With BLYP, we obtain for chalcopyrite silver aluminum selenide [#122] a ΔH_f of -0.76 eV atom⁻¹.
Calculations on orthorhombic NpAuRbTe3 [#63] with r2SCAN+rVV10 yield an Au–Te nearest-neighbor distance of 2.74 angstrom, a Np–Te nearest-neighbor distance of 3.05 angstrom and a Rb–Te nearest-neighbor distance of 3.66 angstrom.
Calculations on monoclinic BiCa4I5 [#12] with DFT-HSE06 yield a computed electronic band gap of 1.96 eV.
Calculations on tetragonal FeSr2O2F2 [#139] with DFT-PBEsol yield a minimum optical phonon frequency ω_min at the Γ point (imaginary modes negative) of 119.3 1/cm.
With DFT-r2SCAN, we obtain for Sr2MgPt3As4 [P-4m2] an optical reflectivity R at 450 nm of 32 %, an optical reflectivity R at 550 nm of 35 %, an optical reflectivity R at 633 nm of 43 % and an optical reflectivity R at 650 nm of 47 %.
Calculations on rhombohedral Cr2HgBaO8 [#148] with DFT-r2SCAN yield a ΔE_hull of 27 meV atom⁻¹, an E_coh of 4.61 eV atom⁻¹, a density of 5.46 g/cm^3 and a SOC-corrected formation energy of -1.924 eV atom⁻¹.
Calculations on CaCu2GeSi [I4mm] with DFT-r2SCAN (remark: metallic, and in good metals electrons carry most of the heat) yield an electronic thermal conductivity LσT at 300 K (Wiedemann–Franz) of 80 W/(m·K), a bulk modulus divided by modulus of rigidity of 1.75, a P-wave velocity V_P of 5.57 km s⁻¹, a shear wave velocity of 3.17 km s⁻¹, an average speed of sound of 3.53 km s⁻¹, a T_Debye of 412 K and a κ_ph,min of 1.0 W/(m·K).
Calculations on a random alloy of Sc0.25In0.75NbO4 [#13] with DFT-HSE06 yield a bandgap calculated with spin–orbit coupling (SOC) of 4.88 eV, a computed E_g^dir of 5.02 eV and a computed bowing constant of the band gap of 0.62 eV.